DFT results

tetragonal Co₂RhGa₄ [No. 139] | DFT (r2SCAN) | modulus of rigidity: 71.9 GPa | modulus of elasticity: 187 GPa | Poisson's coefficient ν: 0.30 | ρ_calc: 8.58 g/cm^3 | bulk modulus of elasticity: 154 GPa | universal anisotropy factor A_U: 0.81
rhombohedral Hf₂Ta₅Co₆ [No. 166] | DFT (r2SCAN) | average atomic basin volume of hafnium from Bader analysis: 14.4 Å3 | average atomic basin volume of tantalum from Bader analysis: 15.9 Å3 | average atomic basin volume of cobalt from Bader analysis: 13.7 Å3
monoclinic GaAlS₂Se [No. 8], (100)-plane biaxial strain: +1%, cell clamped out of plane | HSE12 | lowest zone-centre optic mode frequency (negative when imaginary): 90.90 1/cm
orthorhombic MnAmS₃ [No. 62] | DFT (r2SCAN) | μ_0M: 1.22 T | Fermi-level spin polarization: 100 %